Computed values

| Compound | Symmetry | Functional | Result |
|---|---|---|---|
| Fe2CrMn | Fm-3m | GGA-PBEsol | unit-cell volume (Z = 4) 173.0 Å³; volume per atom 10.81 Å³ |
| EuAuAg | C2/m | GGA-PBEsol | cell volume 270.6 Å³; number of formula units Z 4 |
| AuAg<sub>2</sub>Sn intermetallic | No. 156 | PET-OMat-S (machine-learned potential) | unit cell volume (Z = 1) 80.21 Å³; volume per atom 20.05 Å³ |
| K2Mg2Zn15 | R-3m | r²SCAN | volume of the unit cell (hexagonal axes, 57 atoms) 989.5 Å³ |
| FeCo3 | I4/mmm | r²SCAN | volume of the unit cell (Z = 4) 176.9 Å³ |
| Ca<sub>2</sub>NBr | No. 166 | r²SCAN | unit cell volume (hexagonal axes, Z = 3) 244.2 Å³ |
| Al<sub>4</sub>As<sub>2</sub>S<sub>3</sub> | No. 36 | r²SCAN+rVV10 | volume of the conventional unit cell (Z = 4) 812.5 Å³ |
| CsSnBiBr<sub>6</sub> (cesium tin bismuth bromide) | No. 162 | PET-OMAD-S+D3(BJ) (machine-learned potential) | volume of the conventional unit cell (Z = 2) 651.9 Å³ |